Simulation summary

Compound, Space group, Functional, Remark, Result
Cu2Sb-type MnAlGe, P4/nmm, HSE06, doubtful, conventional cell volume (Z = 2) 99.14 Å³
TlAgMnSnBr6, "R3, #146", LDA, -, conventional cell volume (hexagonal axes) 851.8 Å³; number of formula units Z 3; volume per atom 28.39 Å³
Ni2Ag5, "C2/m, #12", r2SCAN+rVV10, -, conventional cell volume 210.2 Å³; number of formula units Z 2
LuPd3, "Pm-3m, #221", rVV10, -, conventional cell volume (Z = 1) 69.76 Å³
clinopyroxene MgGeO3, "C2/c, #15", r2SCAN+U, -, conventional cell volume 434.8 Å³; number of formula units Z 8
Sr2ZrTiO6, "Pmm2, #25", SevenNet-l3i5 (machine-learned potential), -, conventional cell volume 137.9 Å³; number of formula units Z 1; volume per atom 13.79 Å³
La6C2SnSb, Fm-3m, WC, -, conventional cell volume 1100 Å³; number of formula units Z 4
Zn2Hg2SSe3, P3m1, LDA, -, conventional cell volume 190.2 Å³; number of formula units Z 1
Ni2AgSn, "Fm-3m, #225", PBEsol, -, conventional cell volume (16 atoms) 225.6 Å³
CsMnP, "P4/nmm, #129", r2SCAN+rVV10, -, conventional cell volume (Z = 2) 157.9 Å³; volume per atom 26.31 Å³
Fe3Ni4, "R3, #146", PBEsol, -, "conventional cell volume (hexagonal axes, 21 atoms) 226.2 Å³"
InAl2Te3, "C2/m, #12", HSE06+D3, -, conventional cell volume 743.3 Å³; number of formula units Z 4
Fe3Co4Ge2, "P-3m1, #164", SevenNet-l3i5 (machine-learned potential), -, conventional cell volume (Z = 1) 104.5 Å³
Ca4Al3CoO10, "C2, #5", PBEsol, -, conventional cell volume (Z = 2) 407.9 Å³
MgTiRhGa, "F-43m, #216", TM, -, conventional cell volume 237.0 Å³; number of atoms in the cell 16
La2O3, C2/m, r²SCAN, -, conventional cell volume (160 atoms) 3174 Å³
In4Si, "P-3m1, #164", r²SCAN, -, conventional cell volume (Z = 16) 2072 Å³
Y4RuZn, "F-43m, #216", r²SCAN, -, conventional cell volume (96 atoms) 2421 Å³; volume per atom 25.22 Å³
Sr2ClF3, Pn-3m, vdW-DF-C09, -, conventional cell volume 235.6 Å³; number of formula units Z 2
NiSi2, "Fm-3m, #225", CHGNet 0.3.0 (machine-learned potential), -, conventional cell volume 157.1 Å³; number of formula units Z 4; volume per atom 13.09 Å³
Pd5Se8, P-1, r²SCAN, -, conventional cell volume (Z = 2) 649.2 Å³; volume per atom 24.97 Å³
CsCu3O2, "P-3m1, #164", r2SCAN+U, -, conventional cell volume 125.3 Å³; number of atoms in the cell 6
SiC, "P-6m2, #187", PBE, -, conventional cell volume 18.28 Å³; number of atoms in the cell 2
AgCo2S4, Fd-3m, r²SCAN, -, conventional cell volume (Z = 8) 914.5 Å³; volume per atom 16.33 Å³
Ag2ClF, "P4/mmm, #123", AM05, -, conventional cell volume 70.78 Å³; number of atoms in the cell 4
CrSi, P213, MS1, -, conventional cell volume 94.74 Å³; number of formula units Z 4; volume per atom 11.84 Å³
HgGaF5, "C2/c, #15", r2SCAN+rVV10, -, conventional cell volume 374.1 Å³; number of formula units Z 4
Sb4Se4BrCl3, "Cm, #8", r2SCAN+D3(BJ), -, conventional cell volume 686.4 Å³; number of formula units Z 2
K2TlBiI4Br2, "P1, #1", PBEsol+D3(BJ), doubtful: it relaxed to a cell whose proportions differ from the given one's by over 8%, conventional cell volume (10 atoms) 397.5 Å³
LiAgF2, "Cm, #8", PET-MAD-S 1.6 (machine-learned potential), -, conventional cell volume 278.4 Å³; number of atoms in the cell 24; volume per atom 11.60 Å³
half-Heusler TiCoSb, -, PET-OMAD-S (machine-learned potential), -, conventional cell volume (Z = 4) 196.9 Å³; volume per atom 16.41 Å³
Pd2Cu13, "P-1, #2", EAM (force field), -, conventional cell volume (Z = 1) 184.3 Å³